- RuCo4NiCu2 (Immm): PBEsol+DMFT electronic specific-heat coefficient γ 127.68 mJ/(mol K²)
- MnFe<sub>2</sub> (Cmcm): PBEsol+DMFT electronic specific-heat coefficient γ 20.982 mJ/(mol K²)
- V<sub>2</sub>MnO<sub>6</sub> (C2/c): r²SCAN+U phonon entropy at 50 K 15.3 J/(mol K), phonon entropy at 100 K 50.4 J/(mol K), phonon entropy at 200 K 124.2 J/(mol K), phonon entropy at 298 K 183.6 J/(mol K), phonon entropy at 600 K 314.1 J/(mol K), phonon entropy at 1000 K 421.2 J/(mol K); vs lab value: V2MnO6 (C2/m): standard entropy = 198.7 J/(mol K) (298 K)
- SrCuAs (P63/mmc): r2SCAN meta-GGA mean atomic volume V<sub>at</sub> (T = 300 K) 22.62 A^3/atom, crystal density (300 K) 5.53 g/cm^3, static bulk modulus 62 GPa, incompressibility at 0 K 61 GPa, incompressibility at room temperature 59 GPa, heat capacity C<sub>p</sub> at room temperature 73.5 J/(mol K)
- Fe<sub>2</sub>Ta<sub>4</sub>N (Fd-3m): r2SCAN meta-GGA phonon entropy at 50 K 14.0 J/(mol K), phonon entropy at 100 K 59.5 J/(mol K), phonon entropy at 200 K 140.7 J/(mol K), phonon entropy at 298 K 199.5 J/(mol K), phonon entropy at 600 K 313.6 J/(mol K), phonon entropy at 1000 K 401.1 J/(mol K)
- Co<sub>2</sub>RhHf<sub>3</sub> (Cmmm): PBEsol+DMFT electronic specific-heat coefficient γ 22.146 mJ/(mol K²)
- Al<sub>8</sub>Mn<sub>4</sub>Th (I4/mmm): r2SCAN meta-GGA E<sub>hull</sub> 0.0 meV atom⁻¹, cohesive energy per atom 4.01 eV per atom, density of states at the Fermi energy 0.44 per eV per atom, Sommerfeld parameter γ from the bare DOS at E<sub>F</sub> 13.5 mJ/(mol K²), density ρ 5.34 g/cm^3, ΔH<sub>f</sub> (incl. SOC) -0.351 eV per atom
- K<sub>2</sub>Sb<sub>4</sub>O<sub>11</sub> (C2/m): r²SCAN, harmonic, at constant volume lattice specific heat at 298 K in the harmonic approximation (r2SCAN) 318 J/(mol K)
- Ir<sub>2</sub>Ca<sub>3</sub>Si<sub>4</sub> (C2/m): r2SCAN meta-GGA E<sub>hull</sub> 68 meV atom⁻¹, cohesive energy per atom 5.12 eV per atom, density of states at the Fermi energy 0.44 per eV per atom, Sommerfeld parameter γ from the bare DOS at E<sub>F</sub> 9.27 mJ/(mol K²), density ρ 5.82 g/cm^3, ΔH<sub>f</sub> (incl. SOC) -0.762 eV per atom
- a-Al<sub>0.54</sub>Si<sub>0.46</sub>O<sub>1.73</sub>: r²SCAN+rVV10 (remark: a learned potential made the glass) vibrational entropy at 300 K 1.67 k_B per atom, energy of zero-point motion 97.6 meV atom⁻¹
- MnSe<sub>2</sub> (R-3m): r²SCAN+rVV10 E<sub>hull</sub> 6 meV atom⁻¹, cohesive energy per atom 3.63 eV per atom, density of states at the Fermi energy 0.25 per eV per atom, Sommerfeld parameter γ from the bare DOS at E<sub>F</sub> 1.74 mJ/(mol K²), density ρ 5.48 g/cm^3
- IrCuCa<sub>3</sub>O<sub>6</sub> (C2/c): r2SCAN meta-GGA molar heat capacity at constant volume at 50 K 33 J/(mol K), molar heat capacity at constant volume at 100 K 98 J/(mol K), molar heat capacity at constant volume at 200 K 183 J/(mol K), molar heat capacity at constant volume at 298 K 222 J/(mol K), molar heat capacity at constant volume at 600 K 260 J/(mol K), molar heat capacity at constant volume at 1000 K 268 J/(mol K)